DFT (PBEsol) run on Zr8CN2 (space group C2/m) finished: unit cell volume (22 atoms) = 382.9 Å³
SCAN run on BiTe (space group Fm-3m) finished: unit cell volume = 265.3 Å³, number of atoms in the cell = 8, volume per atom = 33.16 Å³
DFT (PBEsol) run on AgCsC2 (space group P42/mmc) finished: unit cell volume (8 atoms) = 233.0 Å³
r2SCAN meta-GGA run on AlAu6Zr (space group P4/mmm) finished: unit cell volume = 142.1 Å³, number of formula units Z = 1, volume per atom = 17.76 Å³
r2SCAN+rVV10 run on WTi4O11 (space group P21/m) finished: unit cell volume = 369.0 Å³, number of formula units Z = 2
r2SCAN+rVV10 run on CuTiO5Te (space group P21/c) finished: unit cell volume (Z = 4) = 398.4 Å³
PBE+D3(BJ) run on FeS (space group P4/nmm) finished: unit cell volume (Z = 2) = 61.74 Å³
DFT (PBEsol) run on AlZn2AgSc4 (space group R-3m) finished: unit cell volume (hexagonal axes) = 446.4 Å³, number of formula units Z = 3